| crystal | space group | case | method | remark | result |
|---|---|---|---|---|---|
| ZrSiO₄ (zirconium silicate) | I4₁/amd | H-vacancy pair (Hᵢ–v_{Si}) | PBE0 | the host may rearrange around v_Si–H_i(0) | transition level above valence band (0/-3) 2.93 eV |
| Ga₄Y₂Sr₆O₁₅ | C2 | Y-on-Ga antisite (YGa), site 4c at 0.01 0.51 0.23 | HSE06 | further charges may be stable | transition level above valence band (+2/0) 1.05 eV; transition level below conduction band (+2/0) 4.18 eV; transition level above valence band (0/-2) 4.73 eV; transition level below conduction band (0/-2) 0.50 eV |
| Ga₂S₃ (gallium(III) sulfide) | Imm2 | missing S atom (VS), site 2a at 0 0 0.24 | DD-RSH-CAM | further charges may be stable | transition level above valence band (+2/0) 0.47 eV; transition level below conduction band (+2/0) 2.68 eV; transition level above valence band (0/-2) 2.58 eV; transition level below conduction band (0/-2) 0.56 eV |
| Al₇GaO₁₂ | R3̄ | substitutional Mg impurity at the Al site (MgAl), site 18f at 0.0 0.5 0.15 | r²SCAN with HSE06 band edges | further charges may be stable | transition level above valence band (0/-1) 1.58 eV; transition level below conduction band (0/-1) 5.82 eV |
| BiB₃O₆ (bismuth triborate) | Pca2₁ | missing O atom (VO), site 4a at 0.21 0.31 0.54 | HSE06 | further charges may be stable | transition level above valence band (+2/0) 3.48 eV; transition level below conduction band (+2/0) 1.89 eV; transition level above valence band (0/-2) 4.66 eV; transition level below conduction band (0/-2) 0.71 eV |
| kyawthuite (bismuth antimonate) | C2/c | substitutional Sm impurity at the Bi site (SmBi) | r²SCAN with HSE06 band edges | further charges may be stable; 4f levels left out | transition level above valence band (0/-2) 4.20 eV; transition level below conduction band (0/-2) 0.10 eV |
| Ag₂CaO₄ | I4₁/a | substitutional Cl impurity at the O site (ClO) | HSE06 | further charges may be stable | transition level above valence band (+1/0) 1.93 eV; transition level below conduction band (+1/0) 0.55 eV |
| SrSnP₂O₈ | C2/c | substitutional Sb impurity at the Sn site (SbSn) | HSE06 | - | transition level above valence band (+1/-1) 3.56 eV; transition level below conduction band (+1/-1) 2.27 eV |
| ZrLu₂O₅ | Cmcm | Zr interstitial (Zrᵢ) | r²SCAN with HSE06 band edges | further charges may be stable | transition level above valence band (+1/0) 4.74 eV; transition level below conduction band (+1/0) 1.06 eV |
| BiLaO₄ | C2/c | La-on-Bi antisite (LaBi) | HSE06 | - | transition level above valence band (+2/+1) 1.34 eV; transition level below conduction band (+2/+1) 1.11 eV |
| Ge₄Te₃Se | R3m | missing Ge atom (VGe), site 9b at 0.16 0.84 0.33 | HSE06 | - | transition level above valence band (0/-1) 0.00 eV; transition level below conduction band (0/-1) 0.48 eV; transition level above valence band (-1/-2) 0.00 eV; transition level below conduction band (-1/-2) 0.48 eV |
| K2HfH6 | P-62m | interstitial K | r²SCAN with HSE06 band edges | - | transition level above valence band (+1/0) 3.91 eV; transition level below conduction band (+1/0) 0.98 eV |
| 3C-silicon carbide | - | carbon divacancy (VC–VC) | HSE06 | - | transition level above valence band (+4/+3) 0.46 eV; transition level below conduction band (+4/+3) 1.77 eV; transition level above valence band (+3/+2) 0.52 eV; transition level below conduction band (+3/+2) 1.70 eV; transition level above valence band (+2/+1) 1.41 eV; transition level below conduction band (+2/+1) 0.81 eV |
| Zn₂CaSb₂ | P3̄m1 | substitutional Li impurity at the Ca site (LiCa) | HSE06 | - | transition level above valence band (0/-1) 0.00 eV; transition level below conduction band (0/-1) 0.50 eV |
| Ag2GaBO4 | I-4 | Si on Ga's site | DD-RSH-CAM | - | transition level above valence band (+1/0) 3.17 eV; transition level below conduction band (+1/0) 0.04 eV |
| chalcopyrite BeGeP₂ | - | P-on-Ge antisite (PGe) | r²SCAN with HSE06 band edges | further charges may be stable | transition level above valence band (+1/0) 1.48 eV; transition level below conduction band (+1/0) 0.14 eV |